Task: estimate the v2-sregTM result for L12 TiCo3 in Pm-3m.
Answer: magnetic moment 2.80 μB per formula unit